DFT results

K<sub>2</sub>NbBr<sub>2</sub>I<sub>4</sub> (space group I4/mmm) by vdW-DF3-opt2 => volume of the unit cell (Z = 2) 646.7 Å³
Cs2Ca2H2Cl3F (space group Cmme) by SevenNet-0+D3(BJ) (machine-learned potential) => cell volume V (Z = 4) 1013 Å³
Cu<sub>2</sub>ZrP<sub>2</sub> (space group P-3m1) by PET-MAD-S 1.6 (machine-learned potential) => unit-cell volume 77.18 Å³, number of atoms in the cell 5
AlOF (space group Pmmn) by r2SCAN meta-GGA => volume of the conventional unit cell 60.60 Å³, number of formula units Z 2
double perovskite Ba<sub>2</sub>ZnMoO<sub>6</sub> by DFT-LDA => cell volume V 511.2 Å³, number of atoms in the cell 40, volume per atom 12.78 Å³
Sr<sub>3</sub>PbBa<sub>2</sub>B<sub>2</sub>N<sub>6</sub> (space group I4mm) by PET-MAD-S 1.6 (machine-learned potential) => cell volume (Z = 2) 526.5 Å³
RbMgH<sub>2</sub>Cl (space group P4/mmm) by PET-MAD-S 1.6 (machine-learned potential) => conventional cell volume (Z = 1) 93.60 Å³, volume per atom 18.72 Å³
ZnTiV<sub>2</sub>O<sub>8</sub> (space group C2/m) by r2SCAN meta-GGA => unit cell volume (Z = 2) 290.9 Å³, volume per atom 12.12 Å³
KAu<sub>3</sub>Zn<sub>2</sub> (space group P6/mmm) by r2SCAN meta-GGA => unit cell volume 123.7 Å³, number of atoms in the cell 6, volume per atom 20.61 Å³
ScInN<sub>2</sub> (space group Imma) by DFT (PBEsol) => cell volume 380.1 Å³, number of atoms in the cell 32, volume per atom 11.88 Å³
rutile SnO2 (space group P42/mnm) by DFT (PBE) => cell volume V 75.59 Å³, number of formula units Z 2
AlSe (space group C2/m) by rev-vdW-DF2 => volume of the conventional unit cell (Z = 4) 205.5 Å³, volume per atom 25.69 Å³
Sr<sub>2</sub>InHfO<sub>6</sub> (space group P2<sub>1</sub>/c) by r2SCAN meta-GGA => unit cell volume 278.4 Å³, number of formula units Z 2
TiNbCN (space group P4/mmm) by DFT (PBE) => cell volume V 41.98 Å³, number of atoms in the cell 4
BeAl2SiN4 (space group Pc) by r2SCAN meta-GGA => volume of the unit cell 149.6 Å³, number of atoms in the cell 16
Sn2BiGaSe2S3 (space group Cm) by DFT (PBEsol) => volume of the conventional unit cell (Z = 2) 458.8 Å³, volume per atom 25.49 Å³